Simulation summary

Formula & Space group & Functional & Unscreened plasma energy of free electrons [eV] & Least unscreened plasma energy over polarisations [eV] & Lowest plasmon [eV] & Plasmonic quality −ε1/ε2 at 633 nm & Sunlight absorbed by an opaque piece [%] & Daylight through a 10 nm film [%] \\
\hline
Sn₂Cu & I4/mcm & r²SCAN & 7.81 & 7.67 & 13.63 & 1.0 & 18 & 11 \\